Computed values

crystal & symmetry & case & theory & remark & result \\
\hline
calcium ferrite-type MgAl$_{2}$O$_{4}$ & Pnma & point defect O$_{i}$ & r2SCAN with HSE06 band edges & further charges may be stable & full width at half maximum of the emission band at 300 K for hole capture at charge -2 0.95 eV \\
Ag$_{14}$GaSn & Amm2 & - & r2SCAN & - & mean atoms-in-molecules (AIM) basin volume for Ag 17.6 Å^3; mean atoms-in-molecules (AIM) basin volume for Ga 16.4 Å^3; mean atoms-in-molecules (AIM) basin volume for Sn 19.9 Å^3 \\
MoB$_{2}$(10$\bar{1}$4) [R$\bar{3}$m]/Ba$_{2}$Bi$_{2}$O$_{5}$(100) [P2$_{1}$/c] interface & - & - & r2SCAN+rVV10 & - & shortest interatomic distance across the interface 1.41 Å; dipole-induced potential shift at the interface 1.42 eV \\
Ba11Ir4O24 & I41/a & - & r2SCAN & - & formation energy relative to the convex hull 0.0 meV atom⁻¹; cohesive energy per atom 5.23 eV per atom; mass density 7.02 g/cm^3; formation energy with SOC -2.183 eV per atom \\